Computed values

NaTlAu₂Te₂ (space group #164) by r²SCAN+rVV10 → DOS at E_F with SOC 0.03 per eV per atom
BaSrS2O6 (space group R-3) by DFT-PBEsol → wavenumber of the lowest-lying optical phonon at the Brillouin zone centre (negative if imaginary) 27.95 cm^-1, average ε_∞ 2.963, polarization-averaged long-wavelength refractive index 1.722, Δn (n_e − n_o) -0.086
Ni₃Fe₄(PO₄)₆ (space group #2) by r²SCAN+U → G 61.0 GPa, E-modulus 156 GPa, Poisson ratio 0.28, theoretical density 3.98 g/cc, bulk modulus −V(∂P/∂V) 115 GPa, elastic anisotropy index Aᵁ 0.39
Ag₂PdCr₂O₆ (space group #12) by r²SCAN+U shifted to the HSE06 gap → calculated absorption onset relative to the band gap 0.52 eV, photon energy at which the direct absorption coefficient reaches 10 μm⁻¹ 3.05 eV, direct optical absorption coefficient α at λ = 589 nm 0.00 per μm, photovoltaic efficiency limit of a 0.5 μm film from direct optical transitions 5.6 %
cubic NaCl(100) grown on rhombohedral RbTmS₂(101̄1) by r²SCAN+rVV10 → W_sep 0.234 J m-2, shortest distance across the interface 2.75 Å, interface dipole 0.703 eV
Mg₂Nb₂MoO₈ (space group #15) by r²SCAN+U → energy above the convex hull 86 meV atom⁻¹, theoretical density 5.13 g/cc
BaCe₂O₄ (space group #62) by hybrid DFT (HSE06) → optical permittivity ε_opt 4.07, refractive index n 2.02, refractive index anisotropy (Δn) 0.038, sub-gap reflectivity R 0.114, electronic polarizability 14.8 Å³ per formula unit
DyCu₄Al₈ (space group #139) by DFT (r2SCAN) → EFG tensor eigenvalue V_zz for Cu -2.15 ×10²¹ V/m², EFG asymmetry parameter η at the Cu site 0.61, unsigned quadrupole coupling constant (QCC) of Cu 11.4 MHz, highest nuclear quadrupole resonance frequency of copper 6.05 MHz
Li₈PtO₆ (space group #148), N atom occupying an O lattice site (NO), doped with 16.7% nitrogen by r²SCAN+rVV10 → net spin magnetisation per cell 1 Bohr magnetons, maximum local spin moment 0.608 Bohr magnetons
ZnAsF5 (space group C2/c) by DFT (r2SCAN) → cell volume per atom 13 A^3/atom
tellurium trioxide (TeO₃) (space group #167) by DFT (r2SCAN) → electron Fröhlich coupling constant 1.48, electron-polaron binding energy E_b 106 meV, polaronic electron mass 0.71 mₑ, Fröhlich coupling constant α for holes 4.49, polaron binding energy E_p (holes) 336 meV, polaron-renormalized hole effective mass 15 mₑ
cubic KMgF₃(100) grown on orthorhombic BaCO₃(101) by r²SCAN+rVV10 → W_sep 0.605 J m-2, shortest distance across the interface 2.10 Å, interface dipole 0.804 eV
BaGa₂Si₂O₈ (space group #15), F atom occupying an O lattice site (FO), Wyckoff position 8f (0.14, 0.05, 0.4), at the chemical potential limit most favorable to the defect by r²SCAN with HSE06 band edges → defect formation energy with E_F halfway between the VBM and CBM 0.55 eV
CaC2-type barium peroxide by hybrid DFT (HSE06) → calculated lowest direct bandgap 3.84 eV, calculated band-gap energy (incl. SOC) 3.83 eV
cristobalite-like germanium diselenide (space group #122), Sb atom occupying a Ge lattice site (SbGe) by r²SCAN+rVV10 with HSE06 band edges → E(1+/0) - E_VBM 1.04 eV, E_CBM - E(1+/0) 1.33 eV, E(0/1-) - E_VBM 1.10 eV, E_CBM - E(0/1-) 1.27 eV
CaSn₂P₂ (space group #194) by r²SCAN+rVV10 → calculated single-layer band gap 1.43 eV, calculated E_g,dir (monolayer) 2.19 eV, calculated energy gap of an isolated layer including spin–orbit effects 1.41 eV
Hf₃Zr₃CuSb₂ (space group #189) by DFT (r2SCAN) → interband ε_2 at 0.5 eV 32, interband ε_2 at 0.75 eV 29, interband ε_2 at 1 eV 25, interband ε_2 at 1.25 eV 28, interband ε_2 at 1.5 eV 25, interband ε_2 at 2 eV 18
CdSnSe₂ (space group #2) by DFT (r2SCAN) → lattice parameter a 4.143 Å, b 7.177 Å, length of lattice vector c 10.92 Å
C2/c Y2MoO6(100) on I4/mmm Sr4P2O(001) by r²SCAN+rVV10 with HSE06 band edges → valence band offset E_v(Y₂MoO₆) − E_v(Sr₄P₂O) -2.21 eV, conduction band offset E_c(Y₂MoO₆) − E_c(Sr₄P₂O) -0.784 eV
In₄B₆O₁₅ (space group #146), conduction electrons by r²SCAN+SOC → S at carrier concentration 1e+18 cm⁻³ and T = 300 K -415 μV K⁻¹, S at carrier concentration 1e+19 cm⁻³ and T = 300 K -224 μV K⁻¹, S at carrier concentration 1e+20 cm⁻³ and T = 300 K -75 μV K⁻¹
SrPd7Sn2P2 (space group C2/m) by DFT (r2SCAN) → L* value 75, a* (CIELAB colour) -1, CIELAB yellow-blue coordinate b* 8, CIELAB chroma C* 8
Nb₂WCo₄Cu (space group #47) by DFT (r2SCAN) → formation energy from the elements 0.1 eV per atom
PNF₂ (space group #36), mobile holes (h⁺) by HSE06+SOC → S at carrier concentration 1e+18 cm⁻³ and T = 300 K 793 μV K⁻¹, S at carrier concentration 1e+19 cm⁻³ and T = 300 K 595 μV K⁻¹, S at carrier concentration 1e+20 cm⁻³ and T = 300 K 397 μV K⁻¹, S at carrier concentration 1e+21 cm⁻³ and T = 300 K 202 μV K⁻¹
La2Pd3Ge (space group R-3m) by hybrid DFT (HSE06) → cell volume per atom 20 A^3/atom